Calculated properties

1. rhombohedral Ge4CuSSe4 (R3m, #160): HSE06 calculated energy gap 0.00 eV
2. monoclinic Sc2MgHfAs4 (P2/m, #10): r2SCAN (remark: metallic, and in good metals electrons carry most of the heat) Pugh ratio (K/G) 1.57, speed of longitudinal sound waves 5.31 km s⁻¹, transverse sound velocity 3.12 km s⁻¹, Debye-averaged speed of sound 3.46 km s⁻¹, TD 376 K, minimum lattice contribution to the thermal conductivity 0.86 W m-1 K-1
3. HgGeS (Pmmn): r2SCAN+rVV10 modulus of rigidity (G) 9 GPa, Young modulus 25 GPa
4. monoclinic RbYNiS3 (P2_1/m, #11): r2SCAN+rVV10 shortest Ni–S bond length 2.24 Å, shortest Y–S bond length 2.69 Å, shortest Rb–S bond length 3.30 Å